Simulation summary

PBE0 predicts that a N vacancy adjacent to a C-for-N substitution (V_{N}–C_{N}) in β-silicon nitride [P6₃/m] (remark: C_N–v_N(-4) may not be converged; at or just beyond a band edge in HSE06) has a transition level above valence band (-3/-4) of 6.30 eV and a transition level below conduction band (-3/-4) of 0.24 eV.
r²SCAN+rVV10 with HSE06 band edges gives a Te interstitial (Teᵢ) in magnesium zinc telluride (MgZnTe₂) [I-42d] (remark: further charges may be stable) a transition level above valence band (+2/0) of 0.29 eV, a transition level below conduction band (+2/0) of 2.50 eV, a transition level above valence band (0/-1) of 2.47 eV, a transition level below conduction band (0/-1) of 0.32 eV, a transition level above valence band (-1/-2) of 2.63 eV and a transition level below conduction band (-1/-2) of 0.16 eV.
r2SCAN meta-GGA gives a Zr-for-Si substitution (Zr_{Si}) in SiO₂ glass (mean over sites) (remark: the same calculation in HSE06 failed its lab check; a learned potential made the glass) a transition level above valence band (0/-1) of 6.16 eV.
HSE06 hybrid DFT gives a F-for-O substitution (F_{O}) in Bi₂Ge₃O₉ [P6₃/m] (site 12i at 0.08 0.65 0.6) a transition level above valence band (+1/-1) of 3.08 eV and a transition level below conduction band (+1/-1) of 1.45 eV.
r²SCAN with HSE06 band edges gives a N-for-Se substitution (N_{Se}) in Ga₅P₃Se₃ [Pmm2] (site 2h at 0.5 0.34 0.73) (remark: further charges may be stable) a transition level above valence band (0/-1) of 0.49 eV and a transition level below conduction band (0/-1) of 1.10 eV.
DD-RSH-CAM gives an O vacancy (V_{O}) in X2-LSO [C2/c] (site 8f at 0.09 0.49 0.14) (remark: further charges may be stable) a transition level above valence band (+2/0) of 4.93 eV and a transition level below conduction band (+2/0) of 3.11 eV.
DD-RSH-CAM predicts that S on Cl's site in C11H16Cl3N5Pd [P-1] (site 2i at 0.05 0.89 0.79) (remark: further charges may be stable) has a transition level above valence band (0/-1) of 3.25 eV and a transition level below conduction band (0/-1) of 2.57 eV.
HSE06 hybrid DFT gives an As-for-S substitution (As_{S}) in Au₃SbS₃ [R3c] a transition level above valence band (+1/0) of 0.36 eV, a transition level below conduction band (+1/0) of 1.64 eV, a transition level above valence band (0/-1) of 0.94 eV and a transition level below conduction band (0/-1) of 1.07 eV.
r2SCAN meta-GGA predicts that Cu in an interstitial position (Cuᵢ) in sapphire (alumina) (remark: the host may rearrange around Cu_i(-1)) has a transition level above valence band (+1/-1) of 6.36 eV.
r²SCAN with HSE06 band edges predicts that a Ru-for-Ti substitution (Ru_{Ti}) in rhombohedral barium titanate (remark: further charges may be stable) has a transition level above valence band (+1/0) of 2.19 eV, a transition level below conduction band (+1/0) of 1.77 eV, a transition level above valence band (0/-1) of 2.48 eV, a transition level below conduction band (0/-1) of 1.48 eV, a transition level above valence band (-1/-2) of 2.65 eV and a transition level below conduction band (-1/-2) of 1.31 eV.
HSE06 hybrid DFT predicts that a Nb-for-Hf substitution (Nb_{Hf}) in barium hafnium titanium oxide (Ba₂HfTiO₆) [P4mm] has a transition level above valence band (+1/0) of 3.59 eV, a transition level below conduction band (+1/0) of 0.47 eV, a transition level above valence band (0/-1) of 3.89 eV and a transition level below conduction band (0/-1) of 0.16 eV.
HSE06 hybrid DFT predicts that H in an interstitial position adjacent to a Te-for-As substitution (Hᵢ–Te_{As}) in CuAu-I ordered InGaAs₂ (an ordered alloy) (remark: the host may rearrange around Te_As–H_i(0)) has a transition level above valence band (+2/0) of 0.29 eV and a transition level below conduction band (+2/0) of 0.33 eV.